Calculated properties

compound, space group, theory, states at the Fermi level [per eV per atom]
Ag17Ca2, R-3m, DFT-r2SCAN, 0.27
Pt3NaB, P6/mmm, DFT-r2SCAN, 0.27
ZnCoFe2, P4/mmm, DFT-r2SCAN, 0.42
Ru2YBa3O9, P-3m1, DFT-r2SCAN, 0.18
AgPt2Mg, I4/mmm, DFT-r2SCAN, 0.34
MoWLa2C3, Cm, DFT-r2SCAN, 0.32
AuPt, Cmmm, DFT-r2SCAN, 0.53
InAu2BaSe4, I222, r2SCAN+rVV10, 0.30
Sn6Au3Sr2, P-62m, DFT-r2SCAN, 0.35
NiCaSi, P213, DFT-r2SCAN, 0.20
Zn2Pd8Ti, Immm, DFT-r2SCAN, 0.36
Mg4PdCu2, R-3m, DFT-r2SCAN, 0.37
Y3Ca4S8, C2/m, DFT-r2SCAN, 0.16
Ag6SeF5, C2/m, DFT-r2SCAN, 0.52
CuRuF5, Imm2, DFT-r2SCAN, 0.38
Al6NiLa2Si4, R-3m, DFT-r2SCAN, 0.22
Hf2ZrZn3, P4/mmm, DFT-r2SCAN, 0.19
In3PdBa, Cmcm, DFT-r2SCAN, 0.36
ZnAgY, P63/mmc, DFT-r2SCAN, 0.76
Bi2InAgBa, I-4m2, r2SCAN+rVV10, 0.088
La2InAl3, Fmmm, DFT-r2SCAN, 0.50
AgBa2Ge3, Fddd, DFT-r2SCAN, 0.060
Sr2Sn3Bi3, P-62m, r2SCAN+rVV10, 0.37
MgRhAl3, Pnma, DFT-r2SCAN, 0.33
CuCaSr3, P21/m, DFT-r2SCAN, 0.71
Ir3Y5, P63/mcm, DFT-r2SCAN, 0.59
Nd2Re3B6, C2/c, DFT-r2SCAN, 0.39
FeGe, Pnma, DFT-r2SCAN, 0.33
Zn12Sc, I4/mmm, DFT-r2SCAN, 0.19
Pt2Ni2Zr3As4, Pm, DFT-r2SCAN, 0.26
TlCaH, P4/nmm, DFT-r2SCAN, 0.25
Pd7Sc3Si4, C2/m, DFT-r2SCAN, 0.47